DFT (PBEsol) gives Na9Li6Mg in R3m (close pair) a d_min(Mg–Mg) of 3.133 Å.